[r2SCAN+rVV10] Sm(NH2SO3)3·H2O(100) surface (P-1), top layer half a plane of O, then O: surface energy = 0.38 J/m²
[r2SCAN] Mg3ScNi4(110) surface (P4/mmm), film thickness 8.7 Å: surface energy = 1.34 J/m²
[HSE06] Cd4ZnS4Se(11-20) surface (R3m), film thickness 8.2 Å: surface energy = 0.38 J/m²
[r2SCAN] Ga2Al4O9(10-10) surface (P-3c1), top layer O, then Al2O2: surface energy = 2.20 J/m²
[HISS] SrAgCu (I-4m2), (100) surface, 6.4 Å film (remark: doubtful: it includes the strain energy of another functional's geometry): surface energy = 0.71 J/m²